First-principles data

| Crystal | Space group | Theory | Result |
|---|---|---|---|
| Pt2NiCuAl6 | Cm, no. 8 | SevenNet-0 (machine-learned potential) | conventional cell volume (Z = 2) 308.6 Å³ |
| CdZn4O5 | Imm2 | MACE-MPA-0 (machine-learned potential) | volume of the unit cell 264.1 Å³; number of formula units Z 2 |
| ScMn6Sn4Ge2 | P6/mmm, no. 191 | PET-OMat-S (machine-learned potential) | unit cell volume 210.8 Å³; number of formula units Z 1 |
| CaAu | I4_1/amd, no. 141 | PBE | unit cell volume (Z = 8) 417.8 Å³ |
| RuB | P-6m2 | HISS | volume of the unit cell 19.49 Å³; number of formula units Z 1 |
| Ba3Au2Zn2As4 | P-3m1, no. 164 | HSE06 | volume of the conventional unit cell 288.6 Å³; number of atoms in the cell 11; volume per atom 26.24 Å³ |
| GeN | P21/m | r²SCAN | unit cell volume 1087 Å³; number of formula units Z 40 |
| PbS | Cmcm, no. 63 | HSE06+D3 | unit-cell volume 196.8 Å³; number of formula units Z 4 |
| Ta3W3Ti2 | Immm, no. 71 | r²SCAN | unit cell volume 269.6 Å³; number of atoms in the cell 16 |
| CaBe2P2 | P-3m1 | PBEsol | volume of the unit cell (5 atoms) 78.24 Å³ |
| Cd2GeSiAs4 | I-42m | MACE-MPA-0 (machine-learned potential) | cell volume V 412.8 Å³; number of formula units Z 2 |
| K2Lu4TaNbO12 | Cm, no. 8 | r²SCAN | cell volume V (40 atoms) 537.1 Å³; volume per atom 13.43 Å³ |
| Li2Ni6RhH9 | P-3m1, no. 164 | r²SCAN | unit cell volume 121.1 Å³; number of atoms in the cell 18 |
| Cd5S2SeTe2 | R3m | Stillinger-Weber (force field) | conventional cell volume (hexagonal axes) 864.7 Å³; number of formula units Z 3 |
| Ba2YIn2Bi4 | C2/m, no. 12 | r2SCAN+rVV10 | conventional cell volume 625.7 Å³; number of atoms in the cell 18 |
| HgMg4S5 | I-4, no. 82 | PBEsol | cell volume (20 atoms) 460.8 Å³ |
| TiMoTe4 | P2_1/m, no. 11 | PBE+D3(BJ) | conventional cell volume 298.9 Å³; number of formula units Z 2 |
| LaRh | P6_3/mmc, no. 194 | r²SCAN | unit-cell volume 99.00 Å³; number of atoms in the cell 4 |
| Zr2AlN | R-3m, no. 166 | r²SCAN | cell volume (hexagonal axes, Z = 3) 197.0 Å³ |
| K2BiNbO6 | Fm-3m | MACE-MPA-0 (machine-learned potential) | cell volume 576.0 Å³; number of atoms in the cell 40 |
| CuZnTeI | R3m | r2SCAN+rVV10 | conventional cell volume (hexagonal axes) 331.7 Å³; number of atoms in the cell 12 |
| ScTaIr2Sb2 | Pmn2_1, no. 31 | PET-MAD-S 1.6 (machine-learned potential) | unit cell volume (12 atoms) 244.9 Å³ |
| RbCdBrCl2 | Cmmm, no. 65 | r²SCAN | unit cell volume (20 atoms) 593.8 Å³; volume per atom 29.69 Å³ |
| LuMn4Si2H2 | P42/mnm | r²SCAN | unit cell volume (18 atoms) 209.5 Å³ |